First-principles data

Si(111) with 1/3 ML each of H, OH and SH under −2% strain was studied in GGA-PBEsol, where its grafting energy equals -0.348 eV per site.

the Si-terminated 3C-SiC(111) surface functionalized with ⅔ CN and ⅓ Sb was studied in LDA, where its grafting energy equals 0.348 eV per site, its ionisation potential equals 9.33 eV and its electron affinity equals 8.01 eV.

Within LDA, a (111) diamond face strained by −2.5% with hydrogen on two thirds of its sites and CF3 on the rest is found to have a grafting energy of 0.502 eV per site, an ionisation potential of 4.91 eV and an electron affinity of 0.771 eV.